trirutile NiSb2O6 by r²SCAN+U => net magnetisation per formula unit 0.00 μ_B
SbTeI (P3m1, no. 156) by rev-vdW-DF2 => total magnetic moment 0.00 μB per formula unit
ScVNi2H6 (Amm2, no. 38) by r2SCAN => net magnetisation per formula unit 0.00 μ_B
LiCd3InS5 (Pm) by r²SCAN+rVV10 => total magnetic moment per formula unit 0.00 μB
Li2MnV(PO4)2F2 (P-1, no. 2) by r²SCAN+U => magnetic moment 0.00 μB per formula unit
CrCo3 (Pm-3m) by vdW-DF2 => net magnetisation per formula unit 0.00 μ_B
Rb3Pb2US6 (C2/m, no. 12) by r²SCAN+rVV10 => total spin moment per formula unit 1.00 μB
LiNi3O6 (C2/m, no. 12) by r²SCAN+U+rVV10 (remark: the magnetic order is undecided) => total magnetic moment per formula unit 0.00 μB
Ni2MnO6 (P-31m) by r²SCAN+U+rVV10 => net magnetic moment 3.00 μB per formula unit
Cs6C32Te9 (Imm2, no. 44) by r²SCAN+rVV10 => magnetic moment 0.00 μB/formula unit
Cs2C2O4(CO3) (P2_1, no. 4) by r2SCAN => magnetic moment 0.00 μB per formula unit
Ti3V (Fm-3m) by r2SCAN => magnetic moment 0.26 μB/formula unit
Cu2BeS2 (C222, no. 21) by HSE06 => total magnetic moment 0.00 μB per formula unit
Cs3BaSbTe (P3m1) by r²SCAN+rVV10 => total magnetic moment per formula unit 0.00 μB
SrFeO3 (C2/m, no. 12) by r2SCAN => total spin moment 0.00 μB/formula unit
CuAl2Si2As5 (C2, no. 5) by r2SCAN => magnetic moment 0.00 μB per formula unit
Ti4AlSn2N2 (P-6m2, no. 187) by r2SCAN => net moment per formula unit 0.00 μB
BiCuHgOSe2 (P2_1/m, no. 11) by r²SCAN+rVV10 => magnetic moment 0.00 μB per formula unit
NaFeSn (P6_3/mmc, no. 194) by RPBE (remark: not the ground state) => net magnetic moment 2.69 μB/formula unit
Zn2BeO3 (P21) by r2SCAN => total spin moment 0.00 μB/formula unit
LiPr4AgO8 (Cmmm) by r2SCAN (remark: 4f moments left out) => net moment 0.00 μB/formula unit
La2MgPtO6 (P2_1/c, no. 14) by r²SCAN+rVV10 => magnetic moment per formula unit 0.00 μB
BaCrNiAs2 (I-4m2, no. 119) by PBEsol => magnetic moment per formula unit 1.92 μB
Ca4CoSe5 (R-3m) by r2SCAN (remark: another spin order may be lower) => net magnetic moment 3.0 μB per formula unit